Simulation summary

Compound; Symmetry; Method; Result
ScBO₃; P2₁/c; r²SCAN; "volume of the conventional unit cell (60 atoms) 570.0 Å³; volume per atom 9.500 Å³"
hematite (Fe₂O₃); -; r2SCAN0; "volume of the conventional unit cell (hexagonal axes) 297.6 Å³; number of atoms in the cell 30"
WSSe; P6̄m2; GFN1-xTB (tight binding); volume of the conventional unit cell (6 atoms) 107.1 Å³
CaInF₆; Fm3̄m; PBEsol; "volume of the conventional unit cell 636.1 Å³; number of atoms in the cell 32"